FeRu6Ga5 (Cmmm, orthorhombic) by DFT-r2SCAN → elastic constant (C11) 385 GPa, elastic constant (C12) 122 GPa, elastic constant (C13) 175 GPa, elastic constant (C22) 383 GPa, elastic constant (C23) 174 GPa, elastic constant (C33) 339 GPa
ZrRh6Al5 (Cmmm, orthorhombic) by DFT-r2SCAN → elastic constant (C11) 317 GPa, elastic constant (C12) 122 GPa, elastic constant (C13) 186 GPa, elastic constant (C22) 317 GPa, elastic constant (C23) 184 GPa, elastic constant (C33) 230 GPa
Y6Si2PTe3 (C2/m, monoclinic) by r2SCAN+rVV10 → elastic constant (C11) 157 GPa, elastic constant (C12) 23.6 GPa, elastic constant (C13) 30.2 GPa, elastic constant (C22) 131 GPa, elastic constant (C23) 58.8 GPa, elastic constant (C33) 124 GPa
dilithium 4,4'-biphenyldicarboxylate (C14H8Li2O4) by r2SCAN+rVV10 → elastic constant (C44) 10.1 GPa, elastic constant (C55) 14.4 GPa, elastic constant (C66) 8.4 GPa, elastic constant (C15) -38.2 GPa, elastic constant (C25) -3.8 GPa, elastic constant (C35) -6.0 GPa
TiCo3Ga2 (P-3m1) by DFT-r2SCAN → elastic constant (C11) 328 GPa, elastic constant (C12) 110 GPa, elastic constant (C13) 91.8 GPa, elastic constant (C33) 342 GPa, elastic constant (C44) 89.9 GPa, elastic constant (C14) 22.9 GPa
Ba6PtAs2 (C2/m) by r2SCAN+rVV10 → elastic constant (C46) 3.4 GPa
graftonite-type Mn3(PO4)2 by r2SCAN+U → elastic constant (C44) 34.1 GPa, elastic constant (C55) 40.5 GPa, elastic constant (C66) 48.5 GPa, elastic constant (C15) -1.7 GPa, elastic constant (C25) -2.5 GPa, elastic constant (C35) -2.3 GPa
Sr2Zn4AlGe3 (P-4m2) by DFT-r2SCAN → elastic constant (C11) 107 GPa, elastic constant (C13) 36.4 GPa, elastic constant (C33) 131 GPa, elastic constant (C44) 34.3 GPa, elastic constant (C66) 40.1 GPa